r2SCAN+rVV10 predicts that potassium barium tin phosphide (K<sub>4</sub>Ba<sub>2</sub>SnP<sub>4</sub>) (Cc, #9) has a mean Bader basin volume (K) of 23.5 Å³, a mean Bader basin volume (Ba) of 29.4 Å³, a mean Bader basin volume (Sn) of 21.4 Å³ and a mean Bader basin volume (P) of 42.8 Å³.
r2SCAN+rVV10 predicts that ClCuHgS (Pmma, #51) has a mean Bader basin volume (Cu) of 14.5 Å³, a mean Bader basin volume (Hg) of 24.0 Å³, a mean Bader basin volume (S) of 23.0 Å³ and a mean Bader basin volume (Cl) of 27.0 Å³.
r2SCAN predicts that Sr2IrGa7 (P-4m2) has a mean Bader basin volume (Sr) of 18.6 Å³, a mean Bader basin volume (Ir) of 26.0 Å³ and a mean Bader basin volume (Ga) of 19.7 Å³.
r2SCAN gives the Sr-Mg-Al compound SrMgAl<sub>4</sub> (P6/mmm, #191) a mean Bader basin volume (Sr) of 20.6 Å³, a mean Bader basin volume (Mg) of 6.9 Å³ and a mean Bader basin volume (Al) of 26.8 Å³.
r2SCAN gives Cu2LaSc (P4/mmm, #123) a mean Bader basin volume (La) of 23.9 Å³, a mean Bader basin volume (Sc) of 11.7 Å³ and a mean Bader basin volume (Cu) of 22.5 Å³.
r2SCAN+U predicts that calcium tungsten oxide (CaW<sub>2</sub>O<sub>6</sub>) (P1, #1) has a mean Bader basin volume (Ca) of 11.5 Å³, a mean Bader basin volume (W) of 9.6 Å³ and a mean Bader basin volume (O) of 13.6 Å³.
r2SCAN gives ThRu2Ge2 (I4/mmm) a mean Bader basin volume (Th) of 21.8 Å³, a mean Bader basin volume (Ru) of 18.4 Å³ and a mean Bader basin volume (Ge) of 16.2 Å³.
r2SCAN+U gives Ba<sub>2</sub>NiO<sub>6</sub>Te (R-3m, #166) a mean Bader basin volume (Ba) of 22.3 Å³, a mean Bader basin volume (Ni) of 8.8 Å³, a mean Bader basin volume (Te) of 8.2 Å³ and a mean Bader basin volume (O) of 13.0 Å³.
r2SCAN gives the Sc-Mg-Al compound ScMg<sub>16</sub>Al<sub>12</sub> (I-43m, #217) a mean Bader basin volume (Sc) of 13.3 Å³, a mean Bader basin volume (Mg) of 8.2 Å³ and a mean Bader basin volume (Al) of 35.2 Å³.
r2SCAN+rVV10 predicts that C<sub>20</sub>H<sub>18</sub>O<sub>2</sub> (P-1, #2) has a mean Bader basin volume (C) of 9.9 Å³, a mean Bader basin volume (H) of 6.3 Å³ and a mean Bader basin volume (O) of 15.8 Å³.
r2SCAN predicts that the Cu-Al compound CuAl<sub>2</sub> (Pnma, #62) has a mean Bader basin volume (Cu) of 23.8 Å³ and a mean Bader basin volume (Al) of 10.0 Å³.
r2SCAN gives the Sr-Pd-Tl compound SrPd<sub>3</sub>Tl<sub>2</sub> (P6/mmm, #191) a mean Bader basin volume (Sr) of 20.4 Å³, a mean Bader basin volume (Pd) of 22.2 Å³ and a mean Bader basin volume (Tl) of 22.3 Å³.
r2SCAN gives the Ni-Pt-Zn-Al compound NiPtZnAl (F-43m, #216) a mean Bader basin volume (Ni) of 13.4 Å³, a mean Bader basin volume (Pt) of 23.0 Å³, a mean Bader basin volume (Zn) of 10.4 Å³ and a mean Bader basin volume (Al) of 5.5 Å³.
r2SCAN gives the Mg-Co-Ni compound Mg<sub>14</sub>CoNi (Amm2, #38) a mean Bader basin volume (Mg) of 15.8 Å³, a mean Bader basin volume (Co) of 51.2 Å³ and a mean Bader basin volume (Ni) of 46.5 Å³.
r2SCAN+rVV10 gives calcium gold antimonide (Ca<sub>5</sub>Au<sub>2</sub>Sb<sub>5</sub>) (C2/m, #12) a mean Bader basin volume (Ca) of 15.0 Å³, a mean Bader basin volume (Au) of 28.3 Å³ and a mean Bader basin volume (Sb) of 39.5 Å³.
r2SCAN gives the Ba-Mg-In compound Ba<sub>2</sub>MgIn (Imm2, #44) a mean Bader basin volume (Ba) of 35.1 Å³, a mean Bader basin volume (Mg) of 31.9 Å³ and a mean Bader basin volume (In) of 53.6 Å³.